compound; symmetry; functional; remark; result
AlGa3SbAs3; No. 8; GGA-PBE; -; "volume of the conventional unit cell 403.8 Å³; number of formula units Z 2"
Pt3Y2Ca; No. 123; MS-B86bl; -; "volume of the conventional unit cell 128.5 Å³; number of atoms in the cell 6"
Rh2YSb; No. 225; r²SCAN; -; cell volume V (Z = 4) 289.8 Å³
Pu; No. 225; r²SCAN; "not the ground state; doubtful"; "volume of the unit cell (4 atoms) 119.8 Å³; volume per atom 29.95 Å³"
VNb3Ta2N6; No. 143; BLYP; -; volume of the unit cell (12 atoms) 140.4 Å³
TcTa2Ti; No. 216; r2SCAN+rVV10; -; cell volume (16 atoms) 260.3 Å³
L12 Ag3Au; No. 221; GGA-PBE; -; cell volume (4 atoms) 71.23 Å³
Si4B12O13; P-3m1; r²SCAN; -; unit-cell volume (29 atoms) 348.0 Å³
MgCa2Ba; No. 225; vdW-DF3-opt2; -; volume of the unit cell (16 atoms) 591.5 Å³
GeSiO4; P-421m; GGA-PBE; -; "unit cell volume 105.4 Å³; number of formula units Z 2; volume per atom 8.785 Å³"
Cs2TeF4Br2; No. 139; HSE12; -; "cell volume V 588.6 Å³; number of formula units Z 2"
W2NbTa3; No. 123; HSE; -; "conventional cell volume 103.1 Å³; number of atoms in the cell 6; volume per atom 17.19 Å³"
Cu2Si; No. 225; r²SCAN; -; "unit cell volume 164.6 Å³; number of atoms in the cell 12"
AlKSe2; No. 15; PET-OMat-S+D3(BJ) (machine-learned potential); -; "cell volume (Z = 4) 458.4 Å³; volume per atom 28.65 Å³"
MgTm5CaS8; No. 71; r²SCAN; -; volume of the unit cell (30 atoms) 637.5 Å³
UAgAc2S6; No. 146; r2SCAN+rVV10; -; unit cell volume (hexagonal axes, 30 atoms) 774.6 Å³
Al2OTe2; No. 44; r²SCAN; -; "unit-cell volume 287.8 Å³; number of formula units Z 2; volume per atom 28.78 Å³"
ScSi2; No. 225; GGA-PBEsol; -; "cell volume V 233.0 Å³; number of atoms in the cell 12; volume per atom 19.42 Å³"
MgHgSi2As4; Ama2; GGA-PBEsol; -; "unit cell volume 764.7 Å³; number of formula units Z 4; volume per atom 23.90 Å³"
Cd2Li4CS2; No. 123; PET-MAD-S 1.6 (machine-learned potential); -; "unit cell volume (9 atoms) 140.3 Å³; volume per atom 15.59 Å³"
Zr3NiPdCuAl3; P-6; r²SCAN; -; unit-cell volume (9 atoms) 150.0 Å³
MoTiSe4; No. 10; rVV10; -; "unit cell volume 130.2 Å³; number of formula units Z 1"
CaAu2Si2; I4/mmm; r²SCAN; -; unit cell volume (Z = 2) 188.7 Å³
L12 Ir3Sc; -; PET-MAD-S 1.6 (machine-learned potential); -; "cell volume 60.46 Å³; number of formula units Z 1"
Bi5Sb3S12; No. 146; r2SCAN+rVV10; -; "unit-cell volume (hexagonal axes) 1730 Å³; number of formula units Z 3"
CrMo; Pm-3m; GGA-PBEsol; -; "unit cell volume (Z = 1) 26.58 Å³; volume per atom 13.29 Å³"
Sn2Zr2C; No. 166; r²SCAN; -; "unit cell volume (hexagonal axes) 297.1 Å³; number of formula units Z 3; volume per atom 19.81 Å³"
Sr4Pt3P; Pmm2; r²SCAN; -; "conventional cell volume 214.6 Å³; number of atoms in the cell 8"
ZnMgGeO4; No. 36; r²SCAN; -; "unit cell volume 266.5 Å³; number of atoms in the cell 28"
Pd7Mo; No. 12; r²SCAN; -; "cell volume (Z = 2) 237.6 Å³; volume per atom 14.85 Å³"
Zr3Gd4O12; No. 2; r²SCAN; -; unit cell volume (19 atoms) 259.9 Å³
AgSbTe; C2/m; HSE; -; cell volume (Z = 4) 357.7 Å³